SnSiGeO6 (P1) / PBE / volume of the unit cell: 137.0 Å³ / number of atoms in the cell: 9
intermetallic Sc4IrPt2Zn (R-3m, No. 166) / r2SCAN / volume of the unit cell (hexagonal axes): 421.4 Å³ / number of atoms in the cell: 24
TeSeO4 (P42/m) / r2SCAN+rVV10 / volume of the unit cell (Z = 4): 362.2 Å³
Ga2Al2PAs3 (Amm2, No. 38) / r2SCAN / volume of the unit cell (16 atoms): 355.2 Å³